We ran r²SCAN on WZnAl2 [I-4m2] and found that its volume of the unit cell (Z = 2) is 116.0 Å³. When phase III potassium nitrate is calculated with r2SCAN+rVV10, the volume of the unit cell (hexagonal axes) is 213.6 Å³, the number of formula units Z is 3 and the volume per atom is 14.24 Å³. We ran r2SCANh on SrAlPbH [P3m1] and found that its volume of the unit cell is 91.76 Å³ and its number of atoms in the cell is 4. We ran rSCAN on hexagonal close-packed zinc and found that its volume of the unit cell is 29.10 Å³ and its number of atoms in the cell is 2. We ran vdW-DF3-opt1 on calcium iodide (CaI2) [Pnma, #62] and found that its volume of the unit cell (12 atoms) is 472.1 Å³ and its volume per atom is 39.35 Å³. We ran MACE-MPA-0 (machine-learned potential) on lanthanum ferrite (LaFeO3) [Imma, #74] and found that its volume of the unit cell is 251.8 Å³ and its number of formula units Z is 4. We ran TM on LaPt3B [P4mm, #99] and found that its volume of the unit cell (Z = 1) is 82.04 Å³ and its volume per atom is 16.41 Å³. We ran EAM (force field) on ZrNi6Al [P4/mmm, #123] and found that its volume of the unit cell (8 atoms) is 99.85 Å³ and its volume per atom is 12.48 Å³. When chalcopyrite ZnSnAs2 [I-42d] is calculated with PBEsol, the volume of the unit cell (Z = 4) is 401.4 Å³. We ran MS-B86bl on CaSn2Sb [P4/mmm] and found that its volume of the unit cell (4 atoms) is 108.6 Å³. We ran r²SCAN on Ti6GaC4 [Cmcm, #63] and found that its volume of the unit cell is 525.8 Å³ and its number of formula units Z is 4. When AlIn2N3 [P-3m1] is calculated with MACE-MPA-0 (machine-learned potential), the volume of the unit cell (Z = 1) is 68.72 Å³. When LaYRhCu [F-43m, #216] is calculated with PBEsol, the volume of the unit cell is 339.1 Å³ and the number of formula units Z is 4. When Li3Ru [P63/mmc, #194] is calculated with PBEsol, the volume of the unit cell is 106.0 Å³ and the number of atoms in the cell is 8. When TaNbC2 [R-3m, #166] is calculated with MACE-MPA-0 (machine-learned potential), the volume of the unit cell (hexagonal axes) is 135.9 Å³, the number of atoms in the cell is 12 and the volume per atom is 11.32 Å³. When W3MoO12 [Amm2, #38] is calculated with r²SCAN, the volume of the unit cell is 449.2 Å³ and the number of formula units Z is 2.